Calculated properties

- C10H12CdN4O4 in P-1, N vacancy, site 2i at 0.23 0.12 0.24: r²SCAN+rVV10 with HSE06 band edges unpaired electrons (charge +1) 0.00, unpaired electrons (charge 0) 1, unpaired electrons (charge -1) 0.00
- NiCa₄O₅ in R3̄m: r²SCAN+U density 3.92 g/cm³, energy above competing phases 40 meV/atom
- BaSnTeO6 in P312: DFT-r2SCAN largest longitudinal e 0.18 C/m², largest longitudinal d 1.9 pC/N, largest shear d 3.9 pC/N, size of hydrostatic d 0.0 pC/N, largest longitudinal g 20.9 mV m/N, largest thickness coupling k2 0.2 %
- amorphous SiBON (34.7 at.% Si, 5.2 at.% B, 25.8 at.% O and 34.3 at.% N): r²SCAN+rVV10 (remark: a learned potential made the glass) electronic dielectric constant 3.18, static dielectric constant 6.18
- Ru₁₁Si₅ in Pm3̄m: DFT-r2SCAN formation energy -0.2 eV/atom
- VMnI₆ in C2/m: r²SCAN+U+rVV10 site moments (Mn) 4.42 μB, site moments (V) 2.01 μB
- Pb₂KRb₂F₇ in C2/m: DFT-r2SCAN energy above hull 68 meV/atom, cohesive energy 3.85 eV/atom, density 4.89 g/cm³, formation energy with spin-orbit coupling -2.618 eV/atom
- CrMo₁₁ in Cmmm, lattice fixed to that of V₁₁Cr: DFT-r2SCAN mean distance to the nearest neighbour 2.543 Å, mean distance from the Mo site to its first shell of neighbours 2.690 Å